First-principles data

1. Sn2Te3 in R-3m, temperature: 300: Boltzmann equation in PET-OMAD, on a structure that the potential relaxed and DFT didn't (remark: without scattering by electrons; metallic, and in good metals electrons carry most of the heat; the lattice part leaves out scattering by electrons, so may be too high) lattice thermal conductivity along b at 300 K by the Boltzmann equation in a learned potential 1.92 W/(m K), lattice thermal conductivity along c at 300 K by the Boltzmann equation in a learned potential 1.79 W/(m K)
2. Ti₄Sn in P2₁/m, temperature: 300: Boltzmann equation in PET-OMat, on a structure that the potential relaxed and DFT didn't (remark: without scattering by electrons or spins; metallic, and in good metals electrons carry most of the heat; the lattice part leaves out scattering by electrons, so may be too high) lattice thermal conductivity along b at 300 K by the Boltzmann equation in a learned potential 4.73 W/(m K), lattice thermal conductivity along c at 300 K by the Boltzmann equation in a learned potential 4.09 W/(m K)